Calculated properties

intermetallic Ca2Ir3In5 (Cmc2_1); r²SCAN; E_hull: 43 meV/atom; crystal binding energy relative to isolated atoms: 4.21 eV atom⁻¹; electronic DOS g(EF): 0.44 per eV per atom; γ_band: 10.3 mJ/(mol K²); ρ: 9.52 g/cm³; E_form (SOC): -0.439 eV atom⁻¹
ScHf2Co (Pnma); r²SCAN; E_hull: 86 meV/atom; crystal binding energy relative to isolated atoms: 5.49 eV atom⁻¹; electronic DOS g(EF): 0.87 per eV per atom; γ_band: 8.16 mJ/(mol K²); ρ: 9.78 g/cm³; E_form (SOC): -0.128 eV atom⁻¹
thulium iron silicide (Tm2Fe3Si5) (P4/mnc); r²SCAN; E_hull: 0.0 meV/atom; electronic DOS g(EF): 0.29 per eV per atom; γ_band: 6.9 mJ/(mol K²); ρ: 7.56 g/cm³; non-4f contribution to the total magnetic moment: 0.00 μB per formula unit
MgNiAu6 (P4/mmm); r²SCAN; E_hull: 68 meV/atom; crystal binding energy relative to isolated atoms: 3.50 eV atom⁻¹; electronic DOS g(EF): 0.36 per eV per atom; γ_band: 6.72 mJ/(mol K²); ρ: 15.9 g/cm³; E_form (SOC): -0.157 eV atom⁻¹
intermetallic PtCuGa (P3m1); r²SCAN; E_hull: 102 meV/atom; crystal binding energy relative to isolated atoms: 4.51 eV atom⁻¹; electronic DOS g(EF): 0.26 per eV per atom; γ_band: 1.80 mJ/(mol K²); ρ: 13.11 g/cm³; E_form (SOC): -0.350 eV atom⁻¹
intermetallic Sr5In2Ga (Pbam); r²SCAN; E_hull: 66 meV/atom; crystal binding energy relative to isolated atoms: 2.46 eV atom⁻¹; electronic DOS g(EF): 0.52 per eV per atom; γ_band: 9.84 mJ/(mol K²); ρ: 4.17 g/cm³
radium chromium nitride (RaCrN3) (P2_1/m); r²SCAN; E_hull: 26 meV/atom; crystal binding energy relative to isolated atoms: 4.55 eV atom⁻¹; electronic DOS g(EF): 0.11 per eV per atom; γ_band: 1.35 mJ/(mol K²); ρ: 6.74 g/cm³; E_form (SOC): -0.688 eV atom⁻¹
Hf3CN2 (Immm); r²SCAN; E_hull: 2 meV/atom; crystal binding energy relative to isolated atoms: 7.73 eV atom⁻¹; electronic DOS g(EF): 0.25 per eV per atom; γ_band: 3.54 mJ/(mol K²); ρ: 13.38 g/cm³; E_form (SOC): -1.678 eV atom⁻¹
intermetallic Mg2Ir (I4/mcm); r²SCAN; E_hull: 32 meV/atom; crystal binding energy relative to isolated atoms: 3.85 eV atom⁻¹; electronic DOS g(EF): 0.43 per eV per atom; γ_band: 3.00 mJ/(mol K²); ρ: 7.15 g/cm³; E_form (SOC): -0.327 eV atom⁻¹
K2NbI8 (C2/m); r2SCAN+rVV10; E_hull: 111 meV/atom; crystal binding energy relative to isolated atoms: 2.64 eV atom⁻¹; electronic DOS g(EF): 0.19 per eV per atom; γ_band: 4.8 mJ/(mol K²); ρ: 3.83 g/cm³
palladium copper phosphide (Pd7CuP2) (I4/mmm); r²SCAN; E_hull: 53 meV/atom; crystal binding energy relative to isolated atoms: 4.32 eV atom⁻¹; electronic DOS g(EF): 0.45 per eV per atom; γ_band: 10.6 mJ/(mol K²); ρ: 9.78 g/cm³
Nb2RhPd (P4/mmm); r²SCAN; E_hull: 29 meV/atom; crystal binding energy relative to isolated atoms: 5.99 eV atom⁻¹; electronic DOS g(EF): 0.85 per eV per atom; γ_band: 8.00 mJ/(mol K²); ρ: 10.34 g/cm³